Computed values

compound & symmetry & method & result \\
\hline
Y$_{5}$Co$_{3}$ & Cmcm & DFT (r2SCAN) & cell volume 763.8 Å³; number of atoms in the cell 32; volume per atom 23.87 Å³ \\
AlInN$_{2}$ & Cm & DFT-PBEsol & conventional cell volume 204.7 Å³; number of formula units Z 4 \\
Pb$_{2}$LaTaO$_{6}$ & Pmm2 & DFT-PBEsol & cell volume V (Z = 1) 171.5 Å³ \\
GaP & P4$_{2}$/mnm & DFT (r2SCAN) & unit cell volume (Z = 4) 170.9 Å³ \\
Ga3In2P4Sb & Imm2 & HSE12s & volume of the conventional unit cell (20 atoms) 479.0 Å³ \\
AgPd$_{2}$FeO$_{4}$ & C2/m & CHGNet 0.3.0 (machine-learned potential) & unit-cell volume (Z = 2) 223.4 Å³ \\
Cs$_{2}$AgSbI$_{6}$ & Fm-3m & vdW-DF & conventional cell volume 1829 Å³; number of formula units Z 4; volume per atom 45.73 Å³ \\
HoAu3 & Pmmn & DFT-PBEsol & unit-cell volume 151.0 Å³; number of formula units Z 2 \\
HgPb2Sn & Cm & DFT (r2SCAN) & volume of the unit cell (8 atoms) 229.5 Å³ \\
Cu$_{2}$BeSnTe$_{4}$ & Pc & r2SCAN+rVV10 & conventional cell volume (16 atoms) 425.6 Å³ \\
Pb$_{2}$BiNbO$_{6}$ & P4/mmm & DFT-PBEsol & unit cell volume 150.1 Å³; number of formula units Z 1; volume per atom 15.01 Å³ \\
RbHS & I4/m & PET-OMat-S (machine-learned potential) & volume of the conventional unit cell 572.5 Å³; number of formula units Z 8 \\